Calculated properties

compound & space group & case & theory & MLIP-BTE ⟨κ_lat⟩ at 300 K [W m⁻¹ K⁻¹] & κL along the highest-κL direction (BTE, MLIP, 300 K) [W m⁻¹ K⁻¹] & lattice thermal conductivity along the least conductive direction at 300 K (BTE, machine-learned potential) [W m⁻¹ K⁻¹] & κL anisotropy (max/min) at 300 K from the phonon BTE with an ML potential & average lattice thermal conductivity without isotope scattering at 300 K from the Boltzmann transport equation with a machine-learned interatomic potential [W m⁻¹ K⁻¹] & mean relative phonon linewidth at 300 K (BTE, machine-learning potential) [%] \\
\hline
Sr₂Pt₃O₈ & C2/m & temperature: 300 & Boltzmann equation in PET-MAD, on a structure that the potential relaxed and DFT didn't & 10.06 & 12.08 & 6.40 & 1.89 & 10.11 & 0.95 \\
Tl₂Zn₃O₄ & C2/c & temperature: 300 & Boltzmann equation in PET-MAD, on a structure that the potential relaxed and DFT didn't & 0.78 & 1.05 & 0.61 & 1.73 & 0.78 & 7.80 \\
CuInO2 & R-3m & temperature: 300 & Boltzmann equation in PET-MAD, on a structure that the potential relaxed and DFT didn't & 17.93 & 24.61 & 14.60 & 1.69 & 18.30 & 1.37 \\
Ba₄Ni₃O₉ & P321 & temperature: 300 & Boltzmann equation in PET-OMat, on a structure that the potential relaxed and DFT didn't & 1.17 & 1.64 & 0.94 & 1.74 & 1.18 & 7.58 \\
BeAlAsTe & R3m & temperature: 300, grain: 20 & Boltzmann equation in PET-MAD, on a structure that the potential relaxed and DFT didn't & 54.36 & 58.09 & 46.90 & 1.24 & 62.93 & 0.35 \\
ordered Sn₀.₅Ge₀.₅Te & R3m & temperature: 300 & Boltzmann equation in PET-MAD, on a structure that the potential relaxed and DFT didn't & 1.64 & 1.88 & 1.16 & 1.63 & 1.66 & 2.89 \\